cubic perovskite HgRbF3, n-type carriers by HSE06 + SOC => maximum PF/τ at 300 K 2.6 ×10¹⁰ W/(m K² s), maximum PF/τ at 600 K 7.2 ×10¹⁰ W/(m K² s), maximum PF/τ at 900 K 13 ×10¹⁰ W/(m K² s)
Pt7Ca2 (space group R-3m, rhombohedral) by r2SCAN => Pt 5d orbital occupancy per atom 9.1, occupied Pt 5d band centre relative to EF -3.29 eV
CdInPSe (space group R3m), Li on Cd's site, in the growth that favours it most by r2SCAN+rVV10 with HSE06 band edges => formation energy E_f of the defect with charge +1 for a Fermi level at the top of the valence band 2.16 eV, formation energy E_f of the defect with charge 0 for a Fermi level at the top of the valence band 1.41 eV, formation energy E_f of the defect with charge -1 for a Fermi level at the top of the valence band 1.46 eV
Al4SeS3 (space group Cm, monoclinic) by LDA => hole effective mass mh* harmonically averaged over directions 0.488 m₀
W3PuK2O12 (space group R-3m, rhombohedral) by r2SCAN => formation energy from the elements -2.50 eV per atom
Pd2Gd5Sb (space group I4/mcm, tetragonal) by r2SCAN => formation energy from the elements -0.78 eV per atom
NbVO5 (space group P4/nmm, tetragonal) by BEEF-vdW => lowest zone-center optical phonon frequency (negative if imaginary) 62.04 cm⁻¹
R-3m RbHoSe2(10-14) on Pnnm InS(010) by r2SCAN+rVV10 => work of interfacial separation 0.444 J/m2, minimum interfacial distance 2.61 Å, interfacial dipole shift -1.26 eV
V3O13P3 (space group P21/m, monoclinic) by r2SCAN+U => formation energy relative to the convex hull 48 meV atom⁻¹, ρ_calc 3.15 g/cm3
UWC2 (space group Pnma) by r2SCAN => single-crystal elastic constant C44 152 GPa, single-crystal elastic constant C55 184 GPa, single-crystal elastic constant C66 150 GPa
Ti2Mg2CaO7 (space group Cmc21, orthorhombic) by r2SCAN => modulus of elasticity in shear 93.9 GPa, E 238 GPa, Poisson's ratio 0.27, ρ_calc 3.86 g/cm3, bulk modulus under hydrostatic loading 170 GPa, universal anisotropy index A^U 0.11
CuTiO5Te (space group P21/c, monoclinic) by r2SCAN+rVV10 => calculated minimum direct band gap 1.24 eV
AuMo2Ta3 (space group P4/mmm, tetragonal) by r2SCAN (remark: metallic, and in good metals electrons carry most of the heat) => K/G 3.56, compressional wave velocity 4.51 km/s, speed of sound (transverse waves) 2.04 km/s, average speed of sound 2.30 km/s, characteristic Debye temperature Θ 266 K, glass limit of κ_lat 0.72 W m⁻¹ K⁻¹
melt-quenched amorphous ZrSiO4, V(O) center, arithmetic mean over sites by HSE06 (remark: this method failed its lab check; a learned potential made the glass; the carrier often lies away from the defect) => (2−/0) defect level above the top of the valence band 5.11 eV, (2−/0) defect level below the bottom of the conduction band 0.46 eV
scacchite (MnCl2) (space group R-3m) by rev-vdW-DF2 => Mn spin moment 4.32 μB
TiMgAg2S4 (space group I-4, tetragonal) by r2SCAN => calculated band gap Eg 1.59 eV